First-principles data

compound & space group & case & method & remark & substitution energy E$_{sub}$ [eV] \\
\hline
TlCr3Se5 & P-1 & Ni substituting for Cr (site 3 of 4), 1 in 12 & r2SCAN meta-GGA & doubtful: it includes the strain energy of another functional's geometry & 1.76 \\
Al$_{4}$ZnAg$_{3}$Sr$_{2}$ & C222 & Au$_{Ag}$ (4-fold site), on 1 of 9 sublattice sites & r2SCAN meta-GGA & - & -1.03 \\
RhCaGe$_{2}$ & C2/m & Cu$_{Rh}$, on 1 of 8 sublattice sites & r2SCAN meta-GGA & - & 1.05 \\
M-type GdTaO4 & C2/c & Au substituting for Ta, 1 in 4 & HSE06 hybrid DFT & doubtful: it includes the strain energy of another functional's geometry & 13.32 \\
Mg13Ag2 & P-1 & Cd substituting for Ag, 1 in 6 & PET-OMat-S (machine-learned potential) & - & 0.21 \\
ZrHf$_{3}$C$_{2}$ & R$\bar{3}$m & vanadium-on-hafnium substitution, on 1 of 12 sublattice sites & DFT (PBEsol) & - & 0.90 \\
chalcopyrite AlCuTe$_{2}$ & - & Li$_{Cu}$, on 1 of 8 sublattice sites & HSE06 hybrid DFT & doubtful: it includes the strain energy of another functional's geometry & -1.30 \\
wurtz-stannite Cu$_{2}$MgSiS$_{4}$ & - & B$_{Si}$, on 1 of 4 sublattice sites & PET-OMat-S+D3(BJ) (machine-learned potential) & - & 0.90 \\
K2BaPtO4 & I-4m2 & Sb substituting for Pt, 1 in 4 & PET-OMAD-S (machine-learned potential) & - & -3.07 \\
SnTi$_{3}$ & Pm$\bar{3}$m & Na$_{Sn}$, on 1 of 8 sublattice sites & optB88-vdW & doubtful: it includes the strain energy of another functional's geometry & 3.24 \\
Rh$_{9}$La$_{3}$B$_{2}$Sb & P$\bar{3}$m1 & F$_{B}$, on 1 of 4 sublattice sites & DFT (PBEsol) & - & 0.77 \\
Ir$_{6}$FeW & P4/mmm & Pt$_{Ir}$ (site 2 of 2), on 1 of 24 sublattice sites & PET-OMat-S (machine-learned potential) & - & 0.02 \\
Al$_{4}$Cu$_{3}$Ru & P4/mmm & Si$_{Al}$, on 1 of 16 sublattice sites & MACE-MPA-0 (machine-learned potential) & - & 0.76 \\
SnPb$_{7}$S$_{8}$ & I4/mmm & Sb$_{Pb}$ (site 1 of 2), on 1 of 14 sublattice sites & r2SCAN meta-GGA & doubtful & 1.58 \\
Ni$_{5}$Ru$_{2}$Ge$_{2}$Si$_{2}$ & P3m1 & Mn$_{Ni}$ (next to 1 Ge, 3 Ni, 6 Ru and 4 Si), on 1 of 15 sublattice sites & HSE06 hybrid DFT & doubtful & 0.05 \\
AlPd$_{5}$Mg$_{2}$ & Pbam & Pb$_{Mg}$, on 1 of 8 sublattice sites & PET-OMAD-S (machine-learned potential) & - & 1.37 \\
Y$_{3}$Mg$_{8}$Ca & P3m1 & Ti$_{Y}$ (next to 3 Ca, 12 Mg and 1 Y), on 1 of 9 sublattice sites & r2SCAN+D3(BJ)-ATM & - & 1.50 \\
La$_{4}$Mg$_{3}$ & Cmmm & Sn$_{Mg}$, on 1 of 12 sublattice sites & HSE06 hybrid DFT & - & -1.76 \\
PdSe2 & Pa-3 & Pb substituting for Pd, 1 in 8 & WC & doubtful & 0.87 \\
SnIn$_{2}$Au$_{2}$Sb & P$\bar{4}$m2 & Ge$_{Sb}$, on 1 of 4 sublattice sites & HSE06 hybrid DFT & - & 0.22 \\
K2BaCd2Te4 & P-1 & Sb substituting for Cd, 1 in 6 & r2SCAN meta-GGA & - & 2.02 \\
YLuO3 & Cm & S substituting for O (site 7 of 9), 1 in 18 & MACE-MPA-0 (machine-learned potential) & - & 4.70 \\
tetragonal scheelite BiVO4 & I41/a & Ni substituting for Bi, 1 in 4 & r2SCAN meta-GGA & - & 3.35 \\
AlIn$_{4}$AsSb$_{4}$ & Imm2 & Ge$_{Sb}$ (site 2 of 4), on 1 of 12 sublattice sites & DFT (PBEsol) & - & 0.71 \\